Computed values

Er(OH)3 (P63/m) by DFT-r2SCAN → average electron effective mass 0.58 mₑ
TeAsI (C2) by MS1 → average electron effective mass 0.38 mₑ